Simulation summary

With r2SCAN+rVV10, we obtain for orthorhombic potassium copper protactinium selenide (KCuPaSe3) (Cmcm, #63) a main component Vzz of the EFG tensor at K of 0.32 ×10²¹ V/m², a K quadrupolar asymmetry parameter ηQ of 0.80, an abs(CQ) for K of 0.467 MHz, a highest NQR transition frequency for K of 0.257 MHz, a main component Vzz of the EFG tensor at Cu of 0.29 ×10²¹ V/m² and a Cu quadrupolar asymmetry parameter ηQ of 0.96.

With r2SCAN+rVV10, we obtain for a P6/mmm YSi2(10-11)/P4/nmm WO3(001) junction (remark: this method failed a lab check: work of separation) a work of separation W_sep of 1.39 J m-2.

Calculations on cubic niobium nickel nitride (Nb4Ni2N) (Fd-3m, #227) with DFT (r2SCAN) yield a free-carrier plasma energy without interband screening of 2.03 eV, an energy of the lowest plasmon mode of 19.52 eV, a percentage of solar radiation absorbed by an opaque slab of 41 %, a daylight transmission at 10 nm thickness of 18 % and an avg. Im ε_inter for λ from 800 to 2500 nm of 48.

With DFT (r2SCAN), we obtain for orthorhombic lanthanum nickel protactinium sulfide (La2NiPaS5) (Cmc21, #36) an occupation n_5d per La atom of 1.8, an occupation n_4f per La atom of 0.2, a lanthanum 4f band centre (filled states only, Fermi level at zero) of -2.65 eV, an occupation n_3d per Ni atom of 8.8, a nickel 3d band centre (filled states only, Fermi level at zero) of -1.52 eV and an occupation n_6d per Pa atom of 2.8.